compound	symmetry	method	result
ScSbSe₃	Pnma	PET-OMat-S+D3(BJ) (machine-learned potential)	unit cell volume (20 atoms) 465.6 Å³
In₃PAs₂	P6₃mc	PET-OMat-S (machine-learned potential)	unit cell volume (12 atoms) 343.0 Å³
Ba₃As₂ (barium arsenide)	P-3m1	BEEF-vdW	unit cell volume (Z = 1) 195.7 Å³
Zr₂MoPd	Fm-3m	r2SCAN	unit cell volume (16 atoms) 293.3 Å³
MgY₂Ag	P4/mmm	OFR2	unit cell volume 99.31 Å³; number of atoms in the cell 4; volume per atom 24.83 Å³
Na₂CoMnF₇	Imma	PBE+U	unit cell volume 587.8 Å³; number of formula units Z 4; volume per atom 13.36 Å³
Zr₂VN₃	P-6m2	PET-MAD-S 1.6 (machine-learned potential)	unit cell volume (6 atoms) 66.64 Å³; volume per atom 11.11 Å³
CaGe₂P₂	R-3m	r2SCAN+rVV10	unit cell volume (hexagonal axes) 306.4 Å³; number of atoms in the cell 15